Simulation summary

Within PET-MAD-S 1.6 (machine-learned potential), Cs4GaI5 in I4 is found to have a unit-cell volume of 1090 Å³ and a number of formula units Z of 2.

Au3AsTe4 in Pmn21, orthorhombic was studied in r2SCAN+rVV10, where its unit-cell volume (16 atoms) equals 486.1 Å³.